Calculated properties

Q: What does PET-OMAD-S (machine-learned potential) give for Pd2GeSi (Pmc21)?
A: The cell volume (8 atoms) is 121.4 Å³.

Task: estimate the PBEsol result for Cs2SeI4 (I4/mmm).
Answer: cell volume 692.0 Å³ and number of atoms in the cell 14

Task: estimate the PBEsol result for Lu2ScBiO6 (R3).
Answer: cell volume (hexagonal axes, 30 atoms) 408.1 Å³ and volume per atom 13.60 Å³

Q: What does r2SCAN give for Na3Er4CuPd24O32 (Imm2)?
A: The cell volume is 1518 Å³ and the number of formula units Z is 2.

Q: What does HISS give for LaGa6Zn (P4/mmm)?
A: The cell volume is 155.5 Å³, the number of formula units Z is 1 and the volume per atom is 19.44 Å³.

Q: What does r2SCAN+rVV10 give for Al4Sb2Te3 (Imm2)?
A: The cell volume is 555.3 Å³, the number of formula units Z is 2 and the volume per atom is 30.85 Å³.

Task: estimate the r2SCAN result for YIrO4 (P21/c).
Answer: cell volume (24 atoms) 290.9 Å³

Q: What does r2SCAN give for Ca2LaPt2PdGe3 (Amm2)?
A: The cell volume is 364.8 Å³ and the number of atoms in the cell is 18.

Q: What does rev-vdW-DF2 give for Ti4C2TeSe3 (Amm2)?
A: The cell volume (20 atoms) is 406.5 Å³.

Task: estimate the bond-order (force field) result for Cd3Se2Te (P63mc).
Answer: cell volume 354.7 Å³, number of atoms in the cell 12 and volume per atom 29.56 Å³

Q: What does r2SCAN give for Mo3CrRh6 (P21/m)?
A: The cell volume is 281.8 Å³ and the number of atoms in the cell is 20.

Q: What does PBEsol give for SbGa2As3 (P3m1)?
A: The cell volume (6 atoms) is 155.8 Å³.

Task: estimate the LDA result for KNbO3 (Pm-3m).
Answer: cell volume (Z = 1) 61.96 Å³ and volume per atom 12.39 Å³

Task: estimate the r2SCAN+rVV10 result for Li2Ti3Fe2Co2Ge3 (Imm2).
Answer: cell volume (24 atoms) 286.3 Å³

Q: What does LDA give for SrCuSn (P4/nmm)?
A: The cell volume (6 atoms) is 144.0 Å³.

Task: estimate the r2SCAN+rVV10 result for Mg2PN3 (Cmc21).
Answer: cell volume (Z = 4) 256.6 Å³

Q: What does r2SCAN give for Cs2Fe4Se3S (Amm2)?
A: The cell volume is 416.6 Å³, the number of formula units Z is 2 and the volume per atom is 20.83 Å³.

Q: What does r2SCAN give for SrCaHf2O6 (R3)?
A: The cell volume (hexagonal axes, 30 atoms) is 422.7 Å³.

Q: What does r2SCAN give for SrCaCo4N4 (I422)?
A: The cell volume is 287.9 Å³, the number of formula units Z is 2 and the volume per atom is 14.39 Å³.

Task: estimate the PET-OMat-S (machine-learned potential) result for In2ClBr (Amm2).
Answer: cell volume 262.2 Å³ and number of formula units Z 2

Q: What does r2SCAN give for Fr4K2ICl5 (P-3m1)?
A: The cell volume is 513.1 Å³, the number of atoms in the cell is 12 and the volume per atom is 42.75 Å³.

Task: estimate the r2SCAN result for Pb2Ge2SeTe3 (R-3m).
Answer: cell volume (hexagonal axes) 703.7 Å³ and number of atoms in the cell 24

Q: What does r2SCAN give for barium oxide (F-43m)?
A: The cell volume is 207.7 Å³, the number of atoms in the cell is 8 and the volume per atom is 25.97 Å³.

Q: What does PBEsol give for Pt2Mo-type MoNi2 (Immm)?
A: The cell volume is 71.29 Å³ and the number of formula units Z is 2.